compound & space group & case & theory & remark & result \\
\hline
MoPtGe & Pnma & - & DFT-HSE06 & - & DOS within ~0.4 eV of E$_{F}$ 0.443 states/eV per atom \\
C$_{16}$H$_{11}$BrO & P2$_{1}$/c, monoclinic & - & HSE06+D3 & - & computed minimum vertical band gap 2.760 eV; harmonic average of the effective mass of holes over crystal directions 4.396 m0 \\
ZnSnAsP & I212121 & - & DFT-r2SCAN & - & elastic constant C$_{11}$ 101 GPa; elastic constant C$_{12}$ 50.7 GPa; elastic constant C$_{13}$ 50.3 GPa; elastic constant C$_{22}$ 103 GPa; elastic constant C$_{23}$ 50.0 GPa; elastic constant C$_{33}$ 105 GPa \\
CrTi2V3(PO4)6 & P1 & - & r²SCAN+U & - & energy above the convex hull 49 meV atom⁻¹; density 3.36 g/cm³ \\
GaB4As5 & Cm & Al substituting for Ga, 1 in 5 & DFT-r2SCAN & - & lattice parameter a 6.077 Å; b 17.60 Å; length of lattice vector c 3.487 Å; mean dopant–neighbour distance over the 4 closest atoms 2.363 Å; change in cell volume per atom 0.118 % \\
LaIrCu & Imma & - & MS-B86bl & doubtful: it includes the strain energy of another functional's geometry & enthalpy of formation -0.44 eV/atom \\
CuGaRhS$_{4}$ & P4$_{1}$22, tetragonal & - & DFT-r2SCAN & - & Ga NQCC (absolute value) 5.77 MHz; highest Ga NQR frequency 3.14 MHz; zz component of the Rh electric-field-gradient tensor in its principal axis system 1.65 ×10²¹ V/m²; EFG asymmetry parameter η at the Rh site 0.70 \\
FePt$_{2}$Zn(110) surface & P4/mmm, tetragonal & 5.9 Å film & PBEsol+DMFT & - & largest lasting magnetic moment of any d shell in the paramagnetic regime 2.908 μB; maximum short-time (τ = 0) d-shell moment 3.033 μB \\
MgAgAu & Cmcm, orthorhombic & - & DFT-r2SCAN & - & DOS at the Fermi level (SOC included) 0.24 per eV per atom \\
Hf-terminated orthorhombic perovskite-structured SrHfO$_{3}$ (010)–AgMg (110) interface & - & - & r²SCAN+rVV10 & this method failed a lab check: a work of adhesion's change between two substrates & ideal work of separation 1.27 J m-2; work of adhesion W$_{ad}$ (at most 2γ_metal) 1.27 J m-2; contact angle θ 81 deg \\
Rb$_{3}$Sb$_{2}$Br$_{9}$(10-10) surface & P-3m1, trigonal & top layer RbBr, then 2 Br and, on the other side, top layer 2 Br, then RbSbBr, 2 Br and RbSbBr & r²SCAN+rVV10 & - & average isotropic surface stress (positive = tensile) 0.1 N/m \\
RbAuPo & Pmma, orthorhombic & - & r²SCAN+rVV10 & - & enthalpy of formation -0.61 eV/atom \\
Mg$_{5}$Zn$_{3}$Se$_{16}$ & R-3, rhombohedral & - & DFT-r2SCAN & - & enthalpy of formation -0.78 eV/atom \\
C$_{8}$H$_{14}$INO$_{2}$Si & P2$_{1}$, monoclinic & - & r²SCAN+SOC & - & spin splitting of the valence band 0.00 meV; conduction band spin-splitting energy 0.00 meV \\
YPtP & P6$_{3}$/mmc, hexagonal & - & DFT-r2SCAN & - & lightness (L*) 66; CIELAB red-green coordinate a* 3; b* value 2; chroma in the CIE L*a*b* colour space 4 \\
Li$_{2}$Cu$_{2}$CrTe$_{4}$ & C2/m, monoclinic & - & DFT-HSE06 & - & DOS within ~0.2 eV of E$_{F}$ 0.231 states/eV per atom; DOS spin polarization near E$_{F}$ 7.80 %; max. atomic spin moment m$_{s}$ 3.436 μB \\
SrCaPd2Ga4 & Amm2 & - & DFT-r2SCAN & - & interband part of Im ε(ω) at a photon energy of 3 eV 9.5; interband part of Im ε(ω) at a photon energy of 5 eV 4.1 \\
Ba3GaGe3 & Imm2 & - & DFT-r2SCAN & - & plasma frequency along the a axis 3.8 eV; plasma frequency along the b axis 2.0 eV; plasma energy along the c axis 0.82 eV \\
Rb$_{4}$Tl$_{2}$PbHg$_{8}$CdS$_{16}$ & P1, triclinic & - & r²SCAN+rVV10 & - & computed energy gap 1.73 eV \\
HfV$_{2}$ & I4/mmm, tetragonal & - & DFT-r2SCAN & - & reflectance dip wavelength 670 nm; minimum reflectance of the dip 48 % \\
Na5Sr3 & P4/mmm & - & DFT-r2SCAN & - & computed energy gap 0.00 eV \\
Rb$_{2}$ZnPu$_{3}$O$_{12}$ & P-1, triclinic & - & r²SCAN+U & - & net spin magnetisation including spin-orbit coupling 1.88 μB per formula unit \\
Ca2Pd4InAs3 & P-4m2 & - & DFT-r2SCAN & - & arsenic 4s band centre (filled states only, Fermi level at zero) -11.48 eV; number of electrons in occupied 4p states per As atom 3.9; arsenic 4p band centre (filled states only, Fermi level at zero) -3.70 eV \\
Cs$_{2}$PbZnBr$_{6}$ & Fm-3m, cubic & - & r²SCAN+rVV10 & - & average volume of cesium atoms by Bader partitioning 40.0 Å3; average volume of lead atoms by Bader partitioning 23.6 Å3; average volume of zinc atoms by Bader partitioning 11.4 Å3; average volume of bromine atoms by Bader partitioning 37.8 Å3 \\